First-principles data

## Ta₂MoZn in P4/mmm
r²SCAN results
CIELAB lightness L*: 79
a* value: 2
CIE 1976 b* coordinate: 3
chroma C*: 4

## Fe6Rh5Pt in P2/m
r²SCAN results
density of states at the Fermi level: 0.72 per eV per atom

## monoclinic LiYO2 in P21/c
r²SCAN results
enthalpy of formation: -3.16 eV atom⁻¹

## amorphous Ti0.8Ta0.2O2.1 on Si
r2SCAN with hybrid band edges results
remark: a learned potential made the glass; this method failed its lab check
band offset VBM(Si) − VBM(Ti₀.₈Ta₀.₂O₂.₁): 3.406 eV

## YScSe₃ in Cmcm
r²SCAN results
second-order elastic constant C11: 148 GPa
second-order elastic constant C12: 43.2 GPa
second-order elastic constant C13: 45.5 GPa
second-order elastic constant C22: 117 GPa
second-order elastic constant C23: 52.4 GPa
second-order elastic constant C33: 126 GPa

## Ba₂GaVO₆ in Fm-3m
mBJ results
remark: doubtful
directionally averaged hole effective mass (harmonic mean): 1.523 mₑ

## Ra₂CrPuO₆ in Fm-3m
r2SCAN+U shifted to the HSE06 gap results
direct contribution to the absorption coefficient at 589 nm: 0.00 per μm
photovoltaic efficiency limit of a 0.5 μm film from direct optical transitions: 2.6 %

## h-zirconium ruthenium phosphide, 99Ru Mössbauer spectroscopy
r²SCAN results
Ru Mössbauer shift δ (w.r.t. Ru metal): -0.41 mm/s
Ru quadrupole coupling constant: -0.29 mm/s
electric field gradient Vzz at Ru: -3.73 ×10²¹ V/m²
(Vxx − Vyy)/Vzz at the Ru site: 0.63

## orthorhombic Cr₃C₂(101)/orthorhombic LaAsTe(101) Schottky contact
r2SCAN+rVV10 with HSE06 band edges results
remark: this method failed a lab check: a barrier's change between two metals on one substrate
barrier height ΦBn: 0.13 eV

## VCoIr in P63/mmc
r²SCAN results
largest sphere-integrated spin magnetisation: 1.27 μB

## silicon-I, In_{Si}-Fᵢ pair
HSE06 results
net spin moment at charge 0: 0 μB

## κ-Zr₉Mo₄P
r²SCAN results
plasma energy ħω_p: 1.81 eV
root-mean-square Fermi velocity: 1.96 ×10⁵ m/s
product of resistivity and mean free path: 32.0 ×10⁻¹⁶ Ω m²
smallest principal plasma frequency: 1.50 eV
highest plasma frequency ωp in any direction: 2.30 eV
electrical resistivity times electron mean free path (ρ·λ) for transport along the best axis: 20.9 ×10⁻¹⁶ Ω m²